Task: estimate the r2SCAN+U result for TcMnAc2O6 (Fm-3m, #225).
Answer: largest site-resolved magnetic moment 4.06 μ_B, volume magnetization μ0M 0.17 T and E(lowest non-FM order) − E(FM) -61.8 meV per magnetic atom

Q: What does r²SCAN give for OsNiScH6 (F-43m, #216)?
A: The largest site-resolved magnetic moment is 0.96 μ_B, the volume magnetization μ0M is 0.00 T and the E(lowest non-FM order) − E(FM) is -194 meV per magnetic atom.

Task: estimate the r²SCAN result for Co2SrGe2 (I4/mmm, #139).
Answer: largest site-resolved magnetic moment 1.33 μ_B, volume magnetization μ0M 0.00 T, abs((N_↑ − N_↓)/(N_↑ + N_↓)) at EF 0.0 % and E(lowest non-FM order) − E(FM) -31 meV per magnetic atom

Q: What does r2SCAN+U give for MoCaF6 (P-1, #2) (remark: the magnetic order is undecided)?
A: The largest site-resolved magnetic moment is 1.10 μ_B, the volume magnetization μ0M is 0.17 T and the E(lowest non-FM order) − E(FM) is 0.0 meV per magnetic atom.

Task: estimate the r2SCAN+U result for VNiF8 (P-1, #2) (remark: the magnetic order is undecided).
Answer: largest site-resolved magnetic moment 1.70 μ_B, volume magnetization μ0M 0.08 T and E(lowest non-FM order) − E(FM) 0.0 meV per magnetic atom

Q: What does HSE06 give for ULi2S3 (C2/m, #12) (remark: the magnetic order is undecided)?
A: The largest site-resolved magnetic moment is 1.88 μ_B, the volume magnetization μ0M is 0.19 T and the E(lowest non-FM order) − E(FM) is 0.0 meV per magnetic atom.

Q: What does r²SCAN give for rock-salt iron mononitride?
A: The largest site-resolved magnetic moment is 3.58 μ_B, the volume magnetization μ0M is 0.00 T, the abs((N_↑ − N_↓)/(N_↑ + N_↓)) at EF is 0.0 % and the E(lowest non-FM order) − E(FM) is -62 meV per magnetic atom.

When CuFeS2 (chalcopyrite, I-42d) is measured, the ordered moment is 3.9 μB (for Fe).
Q: What does r2SCAN+rVV10 give for CuFeS2 (P-4m2)?
A: The largest site-resolved magnetic moment is 3.35 μ_B, the volume magnetization μ0M is 0.00 T and the E(lowest non-FM order) − E(FM) is -421 meV per magnetic atom.

Q: What does r²SCAN give for 6H-perovskite Ru2CaBa3O9?
A: The largest site-resolved magnetic moment is 1.41 μ_B and the volume magnetization μ0M is 0.00 T.

Q: What does r2SCAN+rVV10 give for MnCs3S4 (P-6, #174)?
A: The largest site-resolved magnetic moment is 2.96 μ_B, the volume magnetization μ0M is 0.00 T and the E(lowest non-FM order) − E(FM) is -53 meV per magnetic atom.

Task: estimate the r2SCAN+rVV10 result for Eu2GeS4 (P2_1/m, #11) (remark: the magnetic order is undecided).
Answer: largest site-resolved magnetic moment 6.83 μ_B, volume magnetization μ0M 0.96 T and E(lowest non-FM order) − E(FM) 1 meV per magnetic atom

Q: What does r²SCAN give for UPtGe (I41md)?
A: The largest site-resolved magnetic moment is 2.43 μ_B, the volume magnetization μ0M is 0.00 T, the abs((N_↑ − N_↓)/(N_↑ + N_↓)) at EF is 0.0 % and the E(lowest non-FM order) − E(FM) is -26 meV per magnetic atom.